We ran r²SCAN on Ba(AsF3)(AsF6)2 (space group P212121) and found that its r2SCAN-calculated gap in the absence of spin-orbit effects is 6.01 eV. We ran r²SCAN on ordered Zn2Sn0.5Si0.5O4 (space group F-43m, cubic) and found that its lowest Γ-point phonon frequency excluding acoustic modes (imaginary reported as negative) is 83.48 cm⁻¹, its average κL at 300 K is 4.310 W m-1 K-1 and its directionally averaged lattice thermal conductivity at 300 K without isotope scattering is 4.351 W m-1 K-1. We ran MACE-MPA-0 (machine-learned potential) on Mo2Ru4RhAl (space group R-3m) and found that its V/N is 14.5 Å³/atom. When lithium hexafluorozirconate (space group C2/c, monoclinic) is calculated with HSE, the calculated smallest direct band-gap energy Eg,dir is 7.96 eV and the calculated band-gap energy (incl. SOC) is 7.96 eV. When FePdSb4 (space group P2/m) is calculated with r²SCAN, the minimum iron–antimony bond distance d_min is 2.53 Å and the minimum palladium–antimony bond distance d_min is 2.70 Å. We ran r²SCAN on AuRhY2 (space group P4/mmm, tetragonal) and found that its main component Vzz of the EFG tensor at Y is -0.64 ×10²¹ V/m², its Y quadrupolar asymmetry parameter ηQ is 0.00, its main component Vzz of the EFG tensor at Rh is 1.07 ×10²¹ V/m² and its Rh quadrupolar asymmetry parameter ηQ is 0.00. When GaY4Se3 (space group Cmmm, orthorhombic) is calculated with r²SCAN, the ε′(633 nm) is 0.53 and the ε″(633 nm) is 8.4. We ran r²SCAN on Na2Te2O5 (space group C2/c) and found that its formation energy per atom is -1.45 eV per atom.